SrPd₂Al₅ in Immm, orthorhombic was studied in r2SCAN, where its Pd quadrupolar coupling constant CQ (absolute value) equals 12.6 MHz and its highest NQR transition frequency for Pd equals 3.61 MHz. Within r2SCAN+rVV10, BaAu₂BiP in P2₁/m, monoclinic is found to have a Bi quadrupolar coupling constant CQ (absolute value) of 665 MHz, a highest NQR transition frequency for Bi of 110 MHz, a zz component of the P electric-field-gradient tensor in its principal axis system of -3.58 ×10²¹ V/m² and an EFG asymmetry parameter η at the P site of 0.20. NiTiTe₂ in Cmce, orthorhombic was studied in r2SCAN+rVV10, where its Ti quadrupolar coupling constant CQ (absolute value) equals 23.9 MHz and its highest NQR transition frequency for Ti equals 5.09 MHz. Within r2SCAN, LaEuGe2O7 in C2 is found to have a Ge quadrupolar coupling constant CQ (absolute value) of 31.6 MHz and a highest NQR transition frequency for Ge of 5.24 MHz. Within r2SCAN, Cu₃CrTe₃S in R3m, rhombohedral is found to have a Cr quadrupolar coupling constant CQ (absolute value) of 3.95 MHz, a highest NQR transition frequency for Cr of 2.20 MHz, a zz component of the Te electric-field-gradient tensor in its principal axis system of 4.90 ×10²¹ V/m², an EFG asymmetry parameter η at the Te site of 0.72, a zz component of the S electric-field-gradient tensor in its principal axis system of -1.34 ×10²¹ V/m² and an EFG asymmetry parameter η at the S site of 0.05. Within r2SCAN+rVV10, La₂CoSb₄ in P4̄m2, tetragonal is found to have a Co quadrupolar coupling constant CQ (absolute value) of 23.6 MHz and a highest NQR transition frequency for Co of 4.94 MHz. ScMg₂TiCu₄ in P4/mmm, tetragonal was studied in r2SCAN, where its Ti quadrupolar coupling constant CQ (absolute value) equals 1.07 MHz, its highest NQR transition frequency for Ti equals 0.229 MHz, its zz component of the Cu electric-field-gradient tensor in its principal axis system equals -0.38 ×10²¹ V/m², its EFG asymmetry parameter η at the Cu site equals 0.70, its Cu quadrupolar coupling constant CQ (absolute value) equals 2.03 MHz and its highest NQR transition frequency for Cu equals 1.10 MHz. CaSO₄·2H₂O in C2/c, monoclinic was studied in r2SCAN+rVV10, where its S quadrupolar coupling constant CQ (absolute value) equals 1.21 MHz and its highest NQR transition frequency for S equals 0.623 MHz. Sc₂NbZn in P4/mmm, tetragonal was studied in r2SCAN, where its Nb quadrupolar coupling constant CQ (absolute value) equals 15.5 MHz, its highest NQR transition frequency for Nb equals 2.58 MHz, its zz component of the Zn electric-field-gradient tensor in its principal axis system equals -0.94 ×10²¹ V/m², its EFG asymmetry parameter η at the Zn site equals 0.00, its Zn quadrupolar coupling constant CQ (absolute value) equals 2.77 MHz and its highest NQR transition frequency for Zn equals 0.831 MHz. Within r2SCAN, MgAu6Ge in I4/mmm is found to have a Ge quadrupolar coupling constant CQ (absolute value) of 15.5 MHz and a highest NQR transition frequency for Ge of 2.58 MHz. Y₄MgIn₂ in R3̄m, rhombohedral was studied in r2SCAN, where its In quadrupolar coupling constant CQ (absolute value) equals 2.67 MHz and its highest NQR transition frequency for In equals 0.445 MHz. YCo₂ZnGe₂ in P3̄m1, trigonal was studied in r2SCAN, where its Ge quadrupolar coupling constant CQ (absolute value) equals 5.51 MHz and its highest NQR transition frequency for Ge equals 0.913 MHz.